Calculations on cubic Sr3Ni4Zn4 [I-43m] with a calculation of the electrons' pair interaction (RPA screening on LDA's bands, with Morel-Anderson retardation) yield a Coulomb pseudopotential μ* for a phonon energy of 25 meV of 0.16.